At the r2SCAN+rVV10, quasi-harmonic to first order, at constant pressure, with the electrons' part, if any level, trigonal ScGa3S6 [#157] shows a r2SCAN isobaric heat capacity at 300 K of 223 J/(mol K). At the r2SCAN, quasi-harmonic to first order, at constant pressure, with the electrons' part, if any level, B2 TiRu [Pm-3m] shows a r2SCAN isobaric heat capacity at 300 K of 46.2 J/(mol K). According to r2SCAN, quasi-harmonic to first order, at constant pressure, with the electrons' part, if any, rhombohedral CoBO3 [#167] has a r2SCAN isobaric heat capacity at 300 K of 71.5 J/(mol K). According to r2SCAN+rVV10, quasi-harmonic to first order, at constant pressure, with the electrons' part, if any, rhombohedral Bi3Sb [#160] has a r2SCAN isobaric heat capacity at 300 K of 99.6 J/(mol K). According to r2SCAN+rVV10, quasi-harmonic to first order, at constant pressure, with the electrons' part, if any, cubic Li2BeF4 (dilithium tetrafluoroberyllate) [#227] has a r2SCAN isobaric heat capacity at 300 K of 134.4 J/(mol K). As measured, Li2BeF4 (R-3) has a heat capacity of 135.3 J/(mol K) (298 K). At the r2SCAN, quasi-harmonic to first order, at constant pressure, with the electrons' part, if any level, Sc3RhO [Cmcm] shows a r2SCAN isobaric heat capacity at 300 K of 118.5 J/(mol K). At the r2SCAN, quasi-harmonic to first order, at constant pressure, with the electrons' part, if any level, tetragonal praseodymium vanadate (PrVO4) [#141] shows a r2SCAN isobaric heat capacity at 300 K of 112.2 J/(mol K). According to r2SCAN, quasi-harmonic to first order, at constant pressure, with the electrons' part, if any, Sc3Au3Sb4 [I-43d] has a r2SCAN isobaric heat capacity at 300 K of 249 J/(mol K).